Computed values

Heusler MnRh2Sn (No. 225) | PBE | cell volume V (16 atoms) 249.1 Å³
NaYbSiO4 (No. 62) | r2SCAN | cell volume V 355.6 Å³ | number of formula units Z 4 | volume per atom 12.70 Å³
silver (No. 229) | LAK | cell volume V 39.09 Å³ | number of atoms in the cell 2
TiNbO4 (No. 119) | LDA | cell volume V 141.5 Å³ | number of formula units Z 2